crystal	space group	theory	result
Cs2Pb2IBr5	Cm	DFT (PBEsol)	polycrystalline transverse sound velocity 1.124 km s⁻¹; θ$_{D}$^el 111.0 K
B$_{4}$PAsSb$_{2}$	R3m	r2SCAN meta-GGA	ΔH$_{f}$ 0.13 eV/atom
monoclinic Li2ZrO3	C2/c	HSE06 hybrid DFT	magnetization M 0.00 μB/atom
TlNbOBr$_{4}$	C2	HSE06+SOC	intrinsic electrical conductivity in the most conductive direction divided by the relaxation time at 900 K 0.00044 ×10¹⁸ per Ω m s; relaxation-time-normalized conductivity at 900 K (undoped, second-highest principal value) 0.00011 ×10¹⁸ per Ω m s; undoped σ/τ along the least conducting axis at 900 K 4.9e-05 ×10¹⁸ per Ω m s
Zn$_{6}$S$_{2}$TeSe$_{3}$	P1	r2SCAN meta-GGA	total (electronic + ionic) dielectric constant 9.5
Cs3ScNp2Te6	C2/m	r²SCAN+rVV10	mean atomic volume 39.2 Å3/atom
Al$_{3}$In$_{2}$P$_{2}$Sb$_{3}$	Cm	HSE06 hybrid DFT	calculated bandgap 1.49 eV
Ag2CdGeSe4	I-4	r²SCAN+rVV10	calculated bandgap 0.57 eV